Simulation summary

formula & symmetry & system & functional & remark & formation enthalpy [eV atom⁻¹] & experimental value \\
\hline
Mn$_{2}$LiCsSb$_{2}$ & P4mm & - & r²SCAN+rVV10 & - & -0.49 & - \\
WTa$_{2}$LuB$_{8}$ & P6/mmm & - & r²SCAN & - & -0.61 & - \\
Bi$_{2}$YLi$_{3}$ & P$\bar{3}$m1 & - & r²SCAN & - & -0.81 & - \\
TlCsSe & C2/m & - & GGA-PBE & - & -0.78 & - \\
YB$_{3}$H$_{12}$ & P$\bar{4}$3m & - & r²SCAN+rVV10 & - & -0.27 & - \\
LiScS$_{2}$ & P3m1 & - & SevenNet-0 (machine-learned potential) & - & -1.77 & - \\
YGdN$_{2}$ & R$\bar{3}$m & - & r²SCAN & - & -1.87 & - \\
VZr2CN2 & I4mm & - & GGA-PBE & doubtful: it includes the strain energy of another functional's geometry & -1.30 & - \\
Mo3Ni & Pm-3m & - & MACE-MPA-0 (machine-learned potential) & - & 0.09 & - \\
LiNa$_{3}$O$_{2}$ & Pn$\bar{3}$m & - & LDA & - & -1.56 & - \\
Cr$_{2}$TlNaO$_{4}$ & C2/m & - & GGA-PBE & - & -1.54 & - \\
OsLaBa$_{2}$O$_{6}$ & C2/m & - & r²SCAN & - & -2.68 & - \\
VCl2 & Fm-3m & - & GGA-PBE & - & -0.74 & VCl2 (CdI2 type, P-3m1): formation enthalpy -1.59 eV/atom (298 K) \\
LiNiGe & P4/nmm & - & r²SCAN & - & -0.34 & - \\
B$_{3}$N$_{2}$As & I$\bar{4}$m2 & - & PET-MAD-S 1.6 (machine-learned potential) & - & -0.31 & - \\
TlGe2SbSe6 & P1 & - & r²SCAN+rVV10 & - & -0.31 & - \\
FeZnLuO$_{4}$ & R3m & - & r²SCAN+U & - & -2.48 & - \\
TcCoLa$_{2}$O$_{6}$ & P2$_{1}$/c & - & r²SCAN+U & - & -2.75 & - \\
NbRuCo2 & P4/mmm & - & r²SCAN & - & -0.04 & - \\
ScLiSi & P$\bar{6}$2m & - & r²SCAN & - & -0.60 & - \\
BaTa2S4 & Pbcm & no spin & r²SCAN+rVV10 & - & -1.62 & - \\
TaZrHfSe$_{6}$ & Cm & - & PET-OMAD-S (machine-learned potential) & doubtful: it includes the strain energy of another functional's geometry & -1.14 & - \\
Sr$_{2}$Na$_{2}$OTe$_{2}$ & I4/mmm & - & r²SCAN+rVV10 & - & -1.89 & - \\
AgBaAs & P6$_{3}$/mmc & - & r²SCAN & - & -0.95 & - \\